Computed values

* monoclinic RbAgHfTeSeS (#11): r2SCAN+rVV10 mean Bader basin volume (Rb) 26.8 Å³, mean Bader basin volume (Ag) 20.1 Å³, mean Bader basin volume (Hf) 13.3 Å³, mean Bader basin volume (Te) 39.2 Å³, mean Bader basin volume (Se) 33.8 Å³, mean Bader basin volume (S) 27.3 Å³
* cubic CuSc₅S₈ (#216), at 600 K: r2SCAN meta-GGA lattice thermal conductivity 2.1 W/(m K), isotopically pure lattice thermal conductivity 2.2 W/(m K), lattice thermal conductivity in 100 nm grains 1.6 W/(m K), lattice thermal diffusivity 1.1 mm²/s, isochoric heat capacity 1.91 MJ/(m³ K), heat capacity weighted anharmonic linewidth percent of frequency 4.7
* monoclinic C₁₄H₁₄MnN₁₀ (#14): r2SCAN+rVV10 electron mass (along b) 2.2 m_e, electron mass (at 4° from the normal to the ab plane) 2.6 m_e, electron mass (at 4° from a) 8.1 m_e
* monoclinic Ba₂Ni₃O₈ (#12), at 300 K: r2SCAN+U median free path (heat carriers) 44 nm, median speed (heat carriers) 2.8 km/s, median lifetime (heat carriers) 15 ps
* UNi3 (P63/mmc), (0001) surface: r2SCAN meta-GGA work function 3.51 eV
* hexagonal Y₂PtSi₃ (#191): r2SCAN meta-GGA elastic constant (C11) 274 GPa, elastic constant (C12) 99.1 GPa, elastic constant (C13) 49.9 GPa, elastic constant (C33) 161 GPa, elastic constant (C44) 60.9 GPa
* monoclinic ScMg₅Pd₆ (#10): r2SCAN meta-GGA interband ε2 (0.5 eV) 86, interband ε2 (0.75 eV) 34, interband ε2 (1 eV) 18, interband ε2 (1.25 eV) 12, interband ε2 (1.5 eV) 11, interband ε2 (2 eV) 10
* tetragonal Pt₅HgP (#123): r2SCAN meta-GGA mean Bader charge (Pt) -0.15 e, mean Bader charge (Hg) 0.37 e, mean Bader charge (P) 0.38 e